Simulation summary

formula	space group	theory	resistivity ρa at T = 300 K [uOhm cm]	electrical resistivity along the b axis at 300 K [uOhm cm]	resistivity parallel to c at 300 K [uOhm cm]
Mo3Ta	Immm	DFT (r2SCAN)	4.5	4.3	5.3